Within r2SCAN meta-GGA, hexagonal TiNi3 (space group #194) is found to have a calculated E_gap of 0.0 eV. Within N12-SX, Bi at the Si position (Bi(Si)) in tetragonal MnAlSi (space group #107) (1 of 16 replaced) is found to have a calculated widest DOS gap near the Fermi level E_F of 1.800 eV and a calculated energy of the lowest unoccupied state relative to the highest occupied state of 0.000 eV.